Calculated properties

According to r2SCAN+rVV10, Be<sub>4</sub>PoTe<sub>3</sub> in P-43m, cubic has a total spin moment per formula unit of 0.00 μB. At the HSEsol level, CuInSnSe<sub>4</sub> in I-4, tetragonal shows a total spin moment per formula unit of 0.00 μB.